Calculated properties

CNGS (P321, No. 150); r2SCAN; peak electromechanical coupling k² of the shear thickness mode 5.0 %; maximum e31,f of a clamped film 1.32 C m⁻²; largest piezoelectric energy harvesting (PEH) figure of merit 9.6 GPa
SrCa₄P₈ (C2/m, No. 12), 300 K; r2SCAN; frequency below which phonons contribute 50% of κL in 100 nm grains 85 1/cm; frequency below which phonons contribute 90% of κL in 100 nm grains 190 1/cm
Pd₆In₂As (P6̄2m, No. 189); r2SCAN; Pd 4d partial density of states at the Fermi level per eV per Pd atom 0.22; In 5s partial density of states at the Fermi level per eV per In atom 0.10; In 5p partial density of states at the Fermi level per eV per In atom 0.33; As 4s partial density of states at the Fermi level per eV per As atom 0.067; As 4p partial density of states at the Fermi level per eV per As atom 0.45
ZnMnAl₄Se₈(110) slab (P4̄, No. 81), MnAlSe₂ (out of ZnMnAl₂Se₄) termination above Al₂Se₄, from the bulk band edges; r²SCAN+rVV10; valence band maximum below the vacuum level 6.69 eV